Simulation summary

| Formula | Space group | Case | Method | Remark | Result |
|---|---|---|---|---|---|
| Rb2KIn3Sb2 | R-3m | - | DFT (PBEsol) | - | DOS within ~0.2 eV of E_F 0.768 states/eV per atom |
| cubic CsKMoBr6 | F-43m | using the CsKUBr6 cell parameters | LDA+U | - | DOS within ~0.2 eV of E_F 0.639 states/eV per atom; spin polarisation near the Fermi level 100 %; maximum local spin moment 1.336 μ_B |
| hexagonal NiCu2Sn2 | P-6m2 | applied [1-100]–[0001] shear of +3.6% | DFT (PBEsol) | - | DOS within ~0.2 eV of E_F 0.270 states/eV per atom; energy relative to the unstrained structure 3.062 meV/atom; shear stress τ 1.653 GPa |
| Rh4Zn3Sb | I4/mmm | (100) surface, 8.6 Å film | DFT-LDA | - | DOS within ~0.2 eV of E_F 0.486 states/eV per atom |
| tetragonal Ta2WB2 | P4/mbm | - | revTPSS | - | DOS within ~0.2 eV of E_F 0.215 states/eV per atom |
| tetragonal YSc2As3 | I4/mmm | - | DFT (r2SCAN) | - | DOS within ~0.2 eV of E_F 0.093 states/eV per atom |
| Zr2PdGe2 | P4/mbm | (100) surface, 6.6 Å film | hybrid DFT (HSE06) | doubtful: the average over energy may be far from the value at the Fermi level itself, and can even change the other way | DOS within ~0.2 eV of E_F 0.369 states/eV per atom |
| ScHf2VC4 | P2/m | - | BEEF-vdW | - | DOS within ~0.2 eV of E_F 0.200 states/eV per atom |
| tetragonal LaZn2GeSb | P4/nmm | - | PBEsol+SOC | - | DOS within ~0.2 eV of E_F 0.407 states/eV per atom |
| orthorhombic La5Ga | Cmmm | - | DFT (PBEsol) | doubtful: it relaxed to a cell whose proportions differ from the given one's by over 8% | DOS within ~0.2 eV of E_F 1.221 states/eV per atom; VRH shear modulus G 16.89 GPa; polycrystalline Young's modulus (Hill) 42.22 GPa; direction-averaged Drude plasma frequency 3.649 eV; bulk resistivity × MFP, directional mean 14.54 10⁻¹⁶ Ω m²; Voigt-Reuss-Hill Poisson ratio ν_VRH 0.250 |
| tetragonal Ti5Cr3 | P4/mmm | using the V5Cr3 cell parameters | DFT (PBEsol) | - | DOS within ~0.2 eV of E_F 1.549 states/eV per atom |
| rhombohedral Nb5C4N | R-3m | at p = 5 GPa | hybrid DFT (HSE06) | - | DOS within ~0.2 eV of E_F 0.348 states/eV per atom |